With DFT-r2SCAN, we obtain for orthorhombic CaLa₂Ag (space group Immm, orthorhombic) an energy above the hull (EAH) of 73 meV per atom, a cohesive energy of 3.29 eV/atom, a N(E_F) of 1.28 per eV per atom, a band-structure Sommerfeld coefficient γ_band of 12.04 mJ/(mol K²) and a ρ_calc of 5.50 g/cm^3.

Calculations on Y3Ti3Rh9Si2 (space group P-62m) with DFT-r2SCAN yield an energy above the hull (EAH) of 11 meV per atom, a cohesive energy of 5.94 eV/atom, a N(E_F) of 0.31 per eV per atom, a band-structure Sommerfeld coefficient γ_band of 12.6 mJ/(mol K²) and a ρ_calc of 8.41 g/cm^3.

With r2SCAN+rVV10, we obtain for monoclinic C₅H₅ClCuN₂O₃ (space group C2/c, monoclinic) a vib. entropy (50 K) of 24 J/(mol K), a vib. entropy (100 K) of 68 J/(mol K), a vib. entropy (200 K) of 151 J/(mol K), a vib. entropy (298 K) of 221 J/(mol K), a vib. entropy (600 K) of 393 J/(mol K) and a vib. entropy (1000 K) of 556 J/(mol K).

Calculations on TaMoAs2 (space group Imm2) (-1% biaxial strain in the (100) plane) with PBEsol+DMFT yield an electronic specific heat coefficient of 3.560 mJ/(mol K²).

Calculations on tetragonal YSc₂Au₃ (space group P4/mmm, tetragonal) with DFT-r2SCAN yield an energy above the hull (EAH) of 20 meV per atom, a cohesive energy of 4.61 eV/atom, a N(E_F) of 0.60 per eV per atom, a band-structure Sommerfeld coefficient γ_band of 8.40 mJ/(mol K²), a ρ_calc of 10.38 g/cm^3 and a ΔH_f (incl. SOC) of -0.905 eV/atom.

Calculations on tetragonal Pd₄Ni (space group I4/mmm, tetragonal) (under uniaxial strain of -2% in the [110] direction) with PBEsol+DMFT yield an electronic specific heat coefficient of 43.525 mJ/(mol K²).

With DFT-r2SCAN, we obtain for hexagonal Y₃CoIn₃Si₂ (space group P6̄2m, hexagonal) an energy above the hull (EAH) of 106 meV per atom, a cohesive energy of 4.34 eV/atom, a N(E_F) of 0.22 per eV per atom, a band-structure Sommerfeld coefficient γ_band of 4.68 mJ/(mol K²) and a ρ_calc of 6.35 g/cm^3.

With r2SCAN+rVV10, we obtain for tetragonal Cs₂Hg₂SnCl₄ (space group I4/mmm, tetragonal) an energy above the hull (EAH) of 51 meV per atom, a cohesive energy of 2.73 eV/atom, a N(E_F) of 0.05 per eV per atom, a band-structure Sommerfeld coefficient γ_band of 1.17 mJ/(mol K²), a ρ_calc of 5.43 g/cm^3 and a ΔH_f (incl. SOC) of -1.418 eV/atom.

Calculations on hexagonal Y(ClO₄)₃ (space group P6₃/m, hexagonal) with DFT-r2SCAN yield a vib. entropy (50 K) of 37 J/(mol K), a vib. entropy (100 K) of 104 J/(mol K), a vib. entropy (200 K) of 218 J/(mol K), a vib. entropy (298 K) of 307 J/(mol K), a vib. entropy (600 K) of 515 J/(mol K) and a vib. entropy (1000 K) of 699 J/(mol K).

Calculations on tetragonal V₂Co₅GaB₂ (space group P4/mbm, tetragonal) with DFT-r2SCAN yield an energy above the hull (EAH) of 99 meV per atom, a cohesive energy of 5.13 eV/atom, a N(E_F) of 0.88 per eV per atom, a band-structure Sommerfeld coefficient γ_band of 20.8 mJ/(mol K²) and a ρ_calc of 8.03 g/cm^3.

Calculations on orthorhombic Nb₁₂IrAl₃ (space group Pmmm, orthorhombic) with DFT-r2SCAN yield an energy above the hull (EAH) of 10 meV per atom, a cohesive energy of 6.26 eV/atom, a N(E_F) of 0.97 per eV per atom, a band-structure Sommerfeld coefficient γ_band of 36.5 mJ/(mol K²), a ρ_calc of 8.33 g/cm^3 and a ΔH_f (incl. SOC) of -0.316 eV/atom.

With r2SCAN+rVV10, we obtain for melt-quenched amorphous Si₀.₂₈₉B₀.₃₅₅N₀.₃₅₅:H (24 at.% H, 2.616 g/cm3) (remark: a learned potential made the glass; the glass is under strong stress) a phonon contribution to the entropy at 300 K of 0.954 k_B per atom and a zero-point energy per atom of 154 meV per atom.

Calculations on rhombohedral LaRh₃ (space group R3̄m, rhombohedral) with DFT-r2SCAN yield an energy above the hull (EAH) of 0.0 meV per atom, a cohesive energy of 5.61 eV/atom, a N(E_F) of 0.99 per eV per atom, a band-structure Sommerfeld coefficient γ_band of 9.32 mJ/(mol K²) and a ρ_calc of 10.28 g/cm^3.

With PBEsol+DMFT, we obtain for RhPdO2 (space group R-3m) (-3% uniaxial strain along [11-20], other dimensions held) an electronic specific heat coefficient of 1.588 mJ/(mol K²).

With PBEsol+DMFT, we obtain for rhombohedral TiTa₄ (space group R3̄m, rhombohedral) ((0001)-plane biaxial strain: -2.4%) an electronic specific heat coefficient of 20.405 mJ/(mol K²).

With PBEsol+DMFT, we obtain for orthorhombic MoWPt₄ (space group Pmmn, orthorhombic) (superlattice with 2/2 periodicity) an electronic specific heat coefficient of 8.550 mJ/(mol K²).

With DFT-r2SCAN, we obtain for C16 Al₂Cu an entropy (298.15 K) of 82.50 J/(mol K).

Calculations on monoclinic LaNp₄O₁₂ (space group C2/m, monoclinic) with DFT-r2SCAN yield an energy above the hull (EAH) of 73 meV per atom, a cohesive energy of 6.52 eV/atom, a N(E_F) of 0.10 per eV per atom, a band-structure Sommerfeld coefficient γ_band of 4.1 mJ/(mol K²), a ρ_calc of 7.26 g/cm^3 and a ΔH_f (incl. SOC) of -3.302 eV/atom.

Calculations on orthorhombic La₂NiAu₃ (space group Pmm2, orthorhombic) with DFT-r2SCAN yield an energy above the hull (EAH) of 44 meV per atom, a cohesive energy of 4.52 eV/atom, a N(E_F) of 0.72 per eV per atom, a band-structure Sommerfeld coefficient γ_band of 10.14 mJ/(mol K²), a ρ_calc of 11 g/cm^3 and a ΔH_f (incl. SOC) of -0.734 eV/atom.

Calculations on Pd5Te2 (space group C2/m) with DFT-r2SCAN yield an energy above the hull (EAH) of 32 meV per atom, a cohesive energy of 3.85 eV/atom, a N(E_F) of 0.53 per eV per atom, a band-structure Sommerfeld coefficient γ_band of 8.68 mJ/(mol K²), a ρ_calc of 10.67 g/cm^3 and a ΔH_f (incl. SOC) of -0.259 eV/atom.

Calculations on tetragonal MgNi₂Al (space group P4/mmm, tetragonal) with PBEsol+DMFT yield an electronic specific heat coefficient of 5.700 mJ/(mol K²).

Calculations on monoclinic K₃Tl₄I₈ (space group C2/m, monoclinic) with r2SCAN+rVV10 yield an energy above the hull (EAH) of 53 meV per atom, a cohesive energy of 2.60 eV/atom, a N(E_F) of 0.13 per eV per atom, a band-structure Sommerfeld coefficient γ_band of 4.7 mJ/(mol K²), a ρ_calc of 4.85 g/cm^3 and a ΔH_f (incl. SOC) of -0.967 eV/atom.

With DFT-r2SCAN, we obtain for orthorhombic HfZrIr (space group Pnma, orthorhombic) an energy above the hull (EAH) of 0.0 meV per atom, a cohesive energy of 7.20 eV/atom, a N(E_F) of 0.72 per eV per atom, a band-structure Sommerfeld coefficient γ_band of 5.10 mJ/(mol K²), a ρ_calc of 12.66 g/cm^3 and a ΔH_f (incl. SOC) of -0.822 eV/atom.

Calculations on V2RuB2 (space group P4/mbm) with DFT-r2SCAN yield an energy above the hull (EAH) of 61 meV per atom, a cohesive energy of 6.28 eV/atom, a N(E_F) of 0.70 per eV per atom, a band-structure Sommerfeld coefficient γ_band of 8.25 mJ/(mol K²) and a ρ_calc of 7.51 g/cm^3.

Calculations on Na5NpO6 (space group C2/m) with DFT-r2SCAN yield a molar heat capacity at constant volume at 50 K of 37 J/(mol K), a molar heat capacity at constant volume at 100 K of 113 J/(mol K), a molar heat capacity at constant volume at 200 K of 209 J/(mol K), a molar heat capacity at constant volume at 298 K of 250 J/(mol K), a molar heat capacity at constant volume at 600 K of 284 J/(mol K) and a molar heat capacity at constant volume at 1000 K of 294 J/(mol K).

Calculations on orthorhombic LaYCo (space group Immm, orthorhombic) with DFT-r2SCAN yield a cohesive energy of 4.26 eV/atom, a N(E_F) of 0.71 per eV per atom and a band-structure Sommerfeld coefficient γ_band of 5.01 mJ/(mol K²).

Calculations on orthorhombic CoNi₂Si₆ (space group Immm, orthorhombic) with r2SCAN, harmonic yield an edge wavenumber ratio ν_high/ν_low for the first gap in the r2SCAN lattice vibration spectrum (1 in the absence of a gap) of 1, a zero-point vibrational energy (ZPVE) from the r2SCAN meta-GGA of 56.1 meV per atom and a vib. entropy (298 K, r2SCAN) of 174.6 J/(mol K).

Calculations on tetragonal LaYGa₄ (space group I4̄m2, tetragonal) with DFT-r2SCAN yield an energy above the hull (EAH) of 26 meV per atom, a cohesive energy of 4.01 eV/atom, a N(E_F) of 0.50 per eV per atom, a band-structure Sommerfeld coefficient γ_band of 7.08 mJ/(mol K²) and a ρ_calc of 6.28 g/cm^3.

Calculations on tetragonal Pd₅GaSb (space group P4/mmm, tetragonal) with DFT-r2SCAN yield an energy above the hull (EAH) of 28 meV per atom, a cohesive energy of 4.19 eV/atom, a N(E_F) of 0.15 per eV per atom, a band-structure Sommerfeld coefficient γ_band of 2.45 mJ/(mol K²), a ρ_calc of 10.39 g/cm^3 and a ΔH_f (incl. SOC) of -0.486 eV/atom.

Calculations on triclinic CaAg₄F₇ (space group P1̄, triclinic) with DFT-r2SCAN yield an energy above the hull (EAH) of 88 meV per atom, a cohesive energy of 3.53 eV/atom, a N(E_F) of 0.09 per eV per atom, a band-structure Sommerfeld coefficient γ_band of 2.4 mJ/(mol K²) and a ρ_calc of 5.41 g/cm^3.

With PBEsol+DMFT, we obtain for cubic VMnFeZn (space group F4̄3m, cubic) an electronic specific heat coefficient of 39.912 mJ/(mol K²).

Calculations on WAl2 (space group P6422) with DFT-r2SCAN yield an energy above the hull (EAH) of 162 meV per atom, a cohesive energy of 5.07 eV/atom, a N(E_F) of 0.73 per eV per atom, a band-structure Sommerfeld coefficient γ_band of 5.13 mJ/(mol K²), a ρ_calc of 8.67 g/cm^3 and a ΔH_f (incl. SOC) of -0.020 eV/atom.